UMoB₄ (space group Cmmm) / r²SCAN (remark: doubtful) / unit-cell volume: 253.7 Å³ / number of formula units Z: 4
Sr₆AgIn (space group I4/mmm) / MACE-MPA-0 (machine-learned potential) / unit-cell volume (16 atoms): 696.3 Å³
Sc₃MgCu₈ (space group P3m1) / r²SCAN / unit-cell volume (Z = 1): 174.5 Å³
NbTi₃Si₄ (space group Pmmm) / r²SCAN+D3(BJ) / unit-cell volume (Z = 1): 115.5 Å³
YPtCl₇ (space group R3) / r²SCAN+rVV10 / unit-cell volume (hexagonal axes, Z = 3): 729.5 Å³
Cu₆AlGe (space group P4/mmm) / r²SCAN+rVV10 / unit-cell volume: 96.46 Å³ / number of formula units Z: 1 / volume per atom: 12.06 Å³
orthorhombic LiGaS₂ / SCAN / unit-cell volume (16 atoms): 319.0 Å³
Zr7Ta8CrC16 (space group P-1) / PBEsol / unit-cell volume: 369.6 Å³ / number of formula units Z: 1 / volume per atom: 11.55 Å³
Na₂HfF₆ (space group P2₁/c) / r²SCAN / unit-cell volume (36 atoms): 475.6 Å³
Al₄P₃N (space group P4̄3m) / PBEsol / unit-cell volume: 138.8 Å³ / number of atoms in the cell: 8
Ga₂AlB₂Sb₅ (space group R3m) / rVV10 / unit-cell volume (hexagonal axes): 772.1 Å³ / number of atoms in the cell: 30
Zr₂Fe₅SnB₂ (space group P4/mbm) / r²SCAN / unit-cell volume (Z = 2): 259.0 Å³
Cu₂ZnIn₂S₅ (space group C222₁) / HSE06 / unit-cell volume: 848.4 Å³ / number of atoms in the cell: 40
Rb₂NiCl₅ (space group I4mm) / PBEsol / unit-cell volume (16 atoms): 453.9 Å³
TaMoN₂ (space group P6̄m2) / SCAN / unit-cell volume (Z = 1): 41.57 Å³
HfSi₃C₄ (space group P3m1) / PET-MAD-S 1.6 (machine-learned potential) / unit-cell volume (16 atoms): 187.1 Å³